{"formula": "Ba1 Br1 I1", "sg": "#62", "xc": "MS0", "cell volume (Z = 4) [Å³]": 461.6}
{"formula": "Ca1 Sb2 Sn2", "sg": "#166", "xc": "r2SCAN+rVV10", "cell volume (hexagonal axes, Z = 3) [Å³]": 455.9}
{"formula": "Ni1 Sc1 Y2", "sg": "#62", "xc": "DFT (r2SCAN)", "cell volume [Å³]": 391.0, "number of atoms in the cell": 16}
{"formula": "RbKAg2Te2", "sg": "P-3m1", "xc": "hybrid DFT (HSE06)", "cell volume [Å³]": 203.1, "number of formula units Z": 1, "volume per atom [Å³]": 33.86}
{"formula": "Al6 Cd4 O12 S1", "sg": "#217", "xc": "AM05", "cell volume (46 atoms) [Å³]": 702.9}
{"formula": "Ba1 Cl4 Fr2", "sg": "#139", "xc": "PET-MAD-S 1.6 (machine-learned potential)", "cell volume [Å³]": 637.2, "number of atoms in the cell": 14, "volume per atom [Å³]": 45.51}
{"formula": "L12 CrPt₃", "sg": "#221", "xc": "DFT (r2SCAN)", "cell volume [Å³]": 59.32, "number of formula units Z": 1}
{"formula": "ordered Hf₀.₅Zr₀.₅O₂", "sg": "#141", "xc": "DFT (LDA)", "cell volume [Å³]": 251.2, "number of atoms in the cell": 24}
{"formula": "Sb3 Sn1", "sg": "#139", "xc": "DFT (PBEsol)", "cell volume [Å³]": 227.6, "number of atoms in the cell": 8}
{"formula": "O1 V1", "sg": "#129", "xc": "hybrid DFT (HSE06)", "cell volume (4 atoms) [Å³]": 34.51}
{"formula": "Bi1 K2 O4 Sb1", "sg": "#5", "xc": "DFT (LDA)", "cell volume [Å³]": 278.8, "number of formula units Z": 2}
{"formula": "Ba1 Hf1 N2 O8", "sg": "#147", "xc": "hybrid DFT (HSE06)", "cell volume (12 atoms) [Å³]": 148.9}
{"formula": "Xe", "sg": "Fmmm", "xc": "HSE06+D3", "cell volume [Å³]": 628.7, "number of atoms in the cell": 8}
{"formula": "Li1 N3", "sg": "#166", "xc": "AM05", "cell volume (hexagonal axes, 12 atoms) [Å³]": 136.6}
{"formula": "Br1 Cl1 Ti1", "sg": "#31", "xc": "r2SCAN+U+rVV10", "cell volume (12 atoms) [Å³]": 306.6, "volume per atom [Å³]": 25.55}
{"formula": "Mn2FeMoO6", "sg": "P1", "xc": "r2SCAN+U", "cell volume [Å³]": 111.5, "number of atoms in the cell": 10}